Simulation summary

Compound; Symmetry; Theory; Result
NaMnPt₂O₆; Cmmm; DFT-r2SCAN; unit cell volume (20 atoms) 224.6 Å³
CdPb₄Se₅; I4/mmm; DFT-HSE06; unit-cell volume (Z = 2) 567.8 Å³
Ba₂H₂Br₃Cl; Pm; DFT-r2SCAN; "unit cell volume (8 atoms) 224.8 Å³; volume per atom 28.10 Å³"
Cs₃RbPb₄; Cmcm; DFT-r2SCAN; "unit-cell volume 1645 Å³; number of atoms in the cell 32; volume per atom 51.42 Å³"
W2Ru5Cu; Amm2; DFT-r2SCAN; "unit cell volume 221.0 Å³; number of atoms in the cell 16; volume per atom 13.81 Å³"
Nb₅PS₄; P6̄m2; DFT-r2SCAN; "unit cell volume 157.1 Å³; number of atoms in the cell 10; volume per atom 15.71 Å³"
Sn₄Se₅S₃; Cm; PBE+D3(BJ); "conventional cell volume 586.8 Å³; number of atoms in the cell 24; volume per atom 24.45 Å³"
CuScCl₄; I4̄; vdW-DF3-opt2; "cell volume V 296.0 Å³; number of atoms in the cell 12"
HfTiAg₃; P4mm; PET-OMat-S (machine-learned potential); "unit cell volume 181.8 Å³; number of atoms in the cell 10"
ScGaAl₂N₄; P4̄2m; PET-OMAD-S+D3(BJ) (machine-learned potential); unit cell volume (8 atoms) 91.07 Å³
SiSn; Pmma; DFT-PBEsol; unit cell volume (4 atoms) 106.4 Å³
tetragonal Zn₂TiO₄; -; rigid-ion Morse (force field); "unit cell volume 299.2 Å³; number of formula units Z 4; volume per atom 10.69 Å³"
BaN₂; C2/c; DFT-PBEsol; "volume of the unit cell 213.1 Å³; number of atoms in the cell 12"
MnTiTe₄; P3̄m1; r2SCAN+rVV10; cell volume V (6 atoms) 162.7 Å³
Cd₄Hg₆TeS₃Se₆; Pm; MACE-MPA-0 (machine-learned potential); "unit cell volume 602.6 Å³; number of atoms in the cell 20; volume per atom 30.13 Å³"
Mn2PtNi; Cmmm; DFT-PBEsol; "unit cell volume 106.6 Å³; number of atoms in the cell 8"